Simulation summary

* TlPbBr2Cl (space group Cmcm, no. 63): r2SCAN+rVV10 unit-cell volume (Z = 4) 652.4 Å³
* Pb3HgSeTe3 (space group Amm2): GGA-PBE unit-cell volume 548.6 Å³, number of formula units Z 2
* Ti6C3N2 (space group C2/m): SevenNet-l3i5 (machine-learned potential) unit-cell volume 240.0 Å³, number of formula units Z 2
* tantalum disilicide (space group Cmcm, no. 63): HSE12s+SOC unit-cell volume (Z = 4) 177.7 Å³
* magnesium cadmium sulfide (MgCd2S3) (space group Immm, no. 71): GGA-PBEsol unit-cell volume (12 atoms) 228.6 Å³
* Si2GeC (space group P-4m2, no. 115): OFR2 unit-cell volume (4 atoms) 60.31 Å³
* Pb2HfGeSi2N8 (space group Cm, no. 8): MACE-MPA-0 (machine-learned potential) unit-cell volume (28 atoms) 331.0 Å³, volume per atom 11.82 Å³
* CsTaO3 (space group Fd-3m): r2SCAN+rVV10 unit-cell volume 1266 Å³, number of atoms in the cell 80